Simulation summary

VZrCSi (space group P-3m1, #164) was studied in GGA-PBEsol, where its lowest optical phonon at the zone centre (negative if imaginary) equals 107.2 cm⁻¹, its resistivity from phonons at 300 K (in the basal plane) equals 20.60 μΩ cm, its resistivity from phonons at 300 K (along c) equals 43.18 μΩ cm, its electron-phonon coupling constant λ equals 0.329 and its electrons' mean free path at 300 K equals 7.188 nm.
L12 CuPd3 was studied in vdW-DF2, where its lowest optical phonon at the zone centre (negative if imaginary) equals 116.6 cm⁻¹.
Within PET-OMat-S (machine-learned potential), CuLiS (space group F-43m, #216) is found to have a lowest optical phonon at the zone centre (negative if imaginary) of 142.8 cm⁻¹.
MgP2O6 (space group C2/m, #12) was studied in r²SCAN, where its lowest optical phonon at the zone centre (negative if imaginary) equals -311.6 cm⁻¹, its mean electronic relative permittivity equals 2.658 and its long-wavelength refractive index (mean over directions) equals 1.630. When MgP2O6 (amorphous) is measured, the refractive index is 1.4974 (at 546.1 nm).
AlB3P2Sb2 (space group Cmm2, #35) (at 3 gigapascals) was studied in HSE, where its lowest optical phonon at the zone centre (negative if imaginary) equals 109.0 cm⁻¹.
Within GGA-PBEsol, ordered In0.25Ga0.75As0.5Sb0.5 (space group R3m, #160) (biaxial ε∥ = +1.5%, (11-20) plane) is found to have a lowest optical phonon at the zone centre (negative if imaginary) of 31.18 cm⁻¹.
Ta5Ru (space group C2/m) (+3% uniaxial strain along [010], other dimensions held) was studied in PET-OMat-S (machine-learned potential), where its lowest optical phonon at the zone centre (negative if imaginary) equals 106.5 cm⁻¹.
Within r²SCAN, RhAlF6 (space group R-3, #148) is found to have a lowest optical phonon at the zone centre (negative if imaginary) of 170.8 cm⁻¹, a mean electronic relative permittivity of 2.688, a long-wavelength refractive index (mean over directions) of 1.639 and a birefringence (extraordinary less ordinary index) of 0.036.
GaIr3La2 (space group R-3m, #166) was studied in GGA-PBEsol, where its lowest optical phonon at the zone centre (negative if imaginary) equals 64.21 cm⁻¹, its resistivity from phonons at 300 K (in the basal plane) equals 34.96 μΩ cm, its resistivity from phonons at 300 K (along c) equals 34.07 μΩ cm, its electron-phonon coupling constant λ equals 0.364 and its electrons' mean free path at 300 K equals 5.694 nm.
Within DFT-LDA, AlIrTaLi (space group F-43m, #216) is found to have a lowest optical phonon at the zone centre (negative if imaginary) of 176.2 cm⁻¹ and a birefringence (extraordinary less ordinary index) of 0.000.
FeSc2Mg3 (space group P4/mmm, #123) was studied in HSE, where its lowest optical phonon at the zone centre (negative if imaginary) equals 104.5 cm⁻¹.
PbSrSb2O4Cl2 (space group Amm2, #38) was studied in MACE-MPA-0+D3(BJ) (machine-learned potential), where its lowest optical phonon at the zone centre (negative if imaginary) equals 71.88 cm⁻¹.
Zn3HgOTe3 (space group R3m, #160) was studied in r²SCAN, where its lowest optical phonon at the zone centre (negative if imaginary) equals -181.0 cm⁻¹.
Within GGA-PBEsol, Al2Zn3O6 (space group R3m, #160) is found to have a lowest optical phonon at the zone centre (negative if imaginary) of 60.24 cm⁻¹, a mean electronic relative permittivity of 3.987, a mean lattice thermal conductivity at 300 K of 12.99 W/(m K), a lattice thermal conductivity across the c axis at 300 K of 15.60 W/(m K), a lattice thermal conductivity along the c axis at 300 K of 7.769 W/(m K) and a mean lattice thermal conductivity at 300 K with a single isotope of each element of 13.55 W/(m K).
Within r²SCAN, CdBeO2 (space group Pmn21, #31) is found to have a lowest optical phonon at the zone centre (negative if imaginary) of 71.95 cm⁻¹.
Pt6Ti2B (space group Fm-3m, #225) was studied in PET-OMat-S (machine-learned potential), where its lowest optical phonon at the zone centre (negative if imaginary) equals 27.99 cm⁻¹.
Within PET-MAD-S 1.6 (machine-learned potential), PdAl5 (space group I4/mcm) is found to have a lowest optical phonon at the zone centre (negative if imaginary) of 121.8 cm⁻¹.
ZnLiBa4 (space group P4/mmm, #123) was studied in HSE, where its lowest optical phonon at the zone centre (negative if imaginary) equals 26.33 cm⁻¹.
L12 Ir3Hf was studied in HSEsol, where its lowest optical phonon at the zone centre (negative if imaginary) equals 145.1 cm⁻¹.
Mo3SnS7Te (space group P3m1) (+1% uniaxial strain along [1-100]) was studied in rVV10, where its lowest optical phonon at the zone centre (negative if imaginary) equals 12.92 cm⁻¹.
Within PET-MAD-S 1.6 (machine-learned potential), LaAu2Si2 (space group I4/mmm) is found to have a lowest optical phonon at the zone centre (negative if imaginary) of 49.07 cm⁻¹.
Ga3ZnBa (space group I4mm, #107) was studied in r²SCAN, where its lowest optical phonon at the zone centre (negative if imaginary) equals 70.19 cm⁻¹.
BaSi2 (space group P6/mmm, #191) (under uniaxial strain of +1% in the [11-20] direction, other dimensions fixed) was studied in MACE-MPA-0 (machine-learned potential), where its lowest optical phonon at the zone centre (negative if imaginary) equals -92.63 cm⁻¹.
Within PET-OMat-S (machine-learned potential), Al2InPSb2 (space group Cm, #8) is found to have a lowest optical phonon at the zone centre (negative if imaginary) of 52.69 cm⁻¹.
Within r²SCAN, AgYSe2 (space group P-3m1, #164) is found to have a lowest optical phonon at the zone centre (negative if imaginary) of 39.76 cm⁻¹, a mean electronic relative permittivity of 8.451 and a long-wavelength refractive index (mean over directions) of 2.907.
Within r²SCAN+D3(BJ), BiAsO4 (space group Pbcn, #60) is found to have a lowest optical phonon at the zone centre (negative if imaginary) of 33.22 cm⁻¹, a mean electronic relative permittivity of 4.835 and a long-wavelength refractive index (mean over directions) of 2.199. Measurements on BiAsO4 (tetrarooseveltite, scheelite type, I41/a) find a refractive index of 2.2 (at 589 nm, mean index).
Within GFN1-xTB (tight binding), NbSi3CGe3 (space group Pmm2, #25) is found to have a lowest optical phonon at the zone centre (negative if imaginary) of 68.23 cm⁻¹.
Within DFT-LDA, LiNbF6 (space group Fm-3m) is found to have a lowest optical phonon at the zone centre (negative if imaginary) of -49.53 cm⁻¹.
Within MACE-MPA-0 (machine-learned potential), Al3NiAu2Ti2Hf (space group Amm2, #38) is found to have a lowest optical phonon at the zone centre (negative if imaginary) of 81.95 cm⁻¹.
Co4FeGe3 (space group P4/mmm, #123) was studied in r²SCAN, where its lowest optical phonon at the zone centre (negative if imaginary) equals 60.46 cm⁻¹.
Within HSE, Au4MnHf (space group P4/mmm, #123) is found to have a lowest optical phonon at the zone centre (negative if imaginary) of 61.46 cm⁻¹.
Li2CdSiTe4 (space group I-42m) was studied in r²SCAN, where its lowest optical phonon at the zone centre (negative if imaginary) equals 43.11 cm⁻¹.